Calculated properties

monoclinic C₈H₁₃NO₃S [P2₁, #4] | r²SCAN+rVV10 | elastic constant (C44): 8.3 GPa | elastic constant (C55): 7.4 GPa | elastic constant (C66): 12.9 GPa | elastic constant (C15): 0.4 GPa | elastic constant (C25): -0.6 GPa | elastic constant (C35): -1.4 GPa
cubic ZrRu₃B [Pm3̄m, #221] | r²SCAN | elastic constant (C11): 500 GPa | elastic constant (C12): 128 GPa | elastic constant (C44): 132 GPa
monoclinic Y₆SbAs₂Se₃ [C2/m, #12] | r²SCAN+rVV10 | elastic constant (C44): 83.2 GPa | elastic constant (C55): 41.9 GPa | elastic constant (C66): 38.3 GPa | elastic constant (C15): 20.4 GPa | elastic constant (C25): -10.3 GPa | elastic constant (C35): -7.6 GPa
monoclinic SrAu₃Sn₂ [C2/m, #12] | r²SCAN | elastic constant (C11): 109 GPa | elastic constant (C12): 62.4 GPa | elastic constant (C13): 50.2 GPa | elastic constant (C22): 98.2 GPa | elastic constant (C23): 48.7 GPa | elastic constant (C33): 117 GPa
Sr5V2N6 [C2/c] | r²SCAN | elastic constant (C46): -8.0 GPa
monoclinic Ca₂NbN₃ [C2/c, #15] | r²SCAN | elastic constant (C46): -27.8 GPa
orthorhombic ZrCrFe [Amm2, #38] | r²SCAN | elastic constant (C44): 62.5 GPa | elastic constant (C55): 51.2 GPa | elastic constant (C66): 63.7 GPa
triclinic C₂₇H₂₀Br₂O₃ [P1, #1] | r²SCAN+rVV10 | elastic constant (C44): 4.4 GPa | elastic constant (C55): 4.2 GPa | elastic constant (C66): 6.0 GPa | elastic constant (C14): 2.2 GPa | elastic constant (C15): -0.3 GPa | elastic constant (C16): -1.0 GPa
triclinic La₄Cu₆MnS₁₀ [P1̄, #2] | r²SCAN | elastic constant (C24): 0.3 GPa | elastic constant (C25): -3.9 GPa | elastic constant (C26): -1.0 GPa | elastic constant (C34): 3.8 GPa | elastic constant (C35): 4.3 GPa | elastic constant (C36): -6.3 GPa
tetragonal CoGe₂ [I4/mcm, #140] | r²SCAN | elastic constant (C11): 304 GPa | elastic constant (C12): 65.5 GPa | elastic constant (C13): 73.3 GPa | elastic constant (C33): 261 GPa | elastic constant (C44): 54.9 GPa | elastic constant (C66): 91.2 GPa
BaSrVS4 [P21/m] | r²SCAN+rVV10 | elastic constant (C44): 19.4 GPa | elastic constant (C55): 27.2 GPa | elastic constant (C66): 8.7 GPa | elastic constant (C15): -18.9 GPa | elastic constant (C25): -1.6 GPa | elastic constant (C35): 6.9 GPa
monoclinic Cu₈O₇ [Cm, #8] | r²SCAN | elastic constant (C46): -1.7 GPa
TiNbSe4 [P2/m] | r²SCAN+rVV10 | elastic constant (C46): -0.3 GPa
monoclinic AgCd₂GaSe₄ [Cm, #8] | r²SCAN+rVV10 | elastic constant (C11): 71.8 GPa | elastic constant (C12): 37.0 GPa | elastic constant (C13): 42.7 GPa | elastic constant (C22): 71.4 GPa | elastic constant (C23): 44.0 GPa | elastic constant (C33): 74.4 GPa
tetragonal La₂Zr₂O₅S₂ [I4/mmm, #139] | r²SCAN | elastic constant (C11): 228 GPa | elastic constant (C12): 74.4 GPa | elastic constant (C13): 91.1 GPa | elastic constant (C33): 183 GPa | elastic constant (C44): 34.8 GPa | elastic constant (C66): 85.9 GPa
Dy3CuSnSe7 [P63] | r²SCAN | elastic constant (C11): 98.9 GPa | elastic constant (C12): 40.3 GPa | elastic constant (C13): 40.7 GPa | elastic constant (C33): 67.2 GPa | elastic constant (C44): 25.6 GPa
orthorhombic IrSe₂ [Pnma, #62] | r²SCAN | elastic constant (C11): 182 GPa | elastic constant (C12): 91.8 GPa | elastic constant (C13): 65.6 GPa | elastic constant (C22): 228 GPa | elastic constant (C23): 58.7 GPa | elastic constant (C33): 216 GPa
triclinic ordered Ga₀.₅Al₁.₅O₃ [P1̄, #2] | r²SCAN | elastic constant (C11): 401 GPa | elastic constant (C12): 69.2 GPa | elastic constant (C13): 170 GPa | elastic constant (C22): 406 GPa | elastic constant (C23): 124 GPa | elastic constant (C33): 273 GPa
tetragonal Zn₂SnSiP₄ [I4̄, #82] | r²SCAN | elastic constant (C16): -0.9 GPa
tetragonal SrMg₂IrZn [P4/mmm, #123] | r²SCAN | elastic constant (C11): 137 GPa | elastic constant (C12): 10.5 GPa | elastic constant (C13): 22.1 GPa | elastic constant (C33): 154 GPa | elastic constant (C44): 7.9 GPa | elastic constant (C66): 1.9 GPa
triclinic C₉H₁₄ClNO₄ [P1̄, #2] | r²SCAN+rVV10 | elastic constant (C44): 7.4 GPa | elastic constant (C55): 6.1 GPa | elastic constant (C66): 5.1 GPa | elastic constant (C14): 1.8 GPa | elastic constant (C15): -0.1 GPa | elastic constant (C16): -1.5 GPa
Sc2RuC2 [P4/mbm] | r²SCAN | elastic constant (C11): 429 GPa | elastic constant (C12): 97.7 GPa | elastic constant (C13): 114 GPa | elastic constant (C33): 398 GPa | elastic constant (C44): 139 GPa | elastic constant (C66): 159 GPa
MgSc2S4 [Fd-3m] | r²SCAN | elastic constant (C11): 100 GPa | elastic constant (C12): 63.2 GPa | elastic constant (C44): 39.6 GPa
tetragonal Sc₂InSb [I4̄m2, #119] | r²SCAN | elastic constant (C11): 128 GPa | elastic constant (C12): 94.2 GPa | elastic constant (C13): 26.3 GPa | elastic constant (C33): 131 GPa | elastic constant (C44): 39.9 GPa | elastic constant (C66): 84.3 GPa